{"formula": "orthorhombic LaTiNbO6", "sg": "Pna2_1", "xc": "LDA", "net magnetic moment [μB/formula unit]": 0.00}
{"formula": "orthorhombic SrFe4Sn6", "sg": "Fmm2", "xc": "r2SCAN", "net magnetic moment [μB/formula unit]": 9.87}
{"formula": "tetragonal Ir4CoAl5", "sg": "P4/mmm", "xc": "MS2", "remark": "other calculations of this phase find no net moment", "net magnetic moment [μB/formula unit]": 0.55}
{"formula": "hexagonal Sc5Pb3", "sg": "P6_3/mcm", "xc": "B3LYP", "net magnetic moment [μB/formula unit]": 0.00}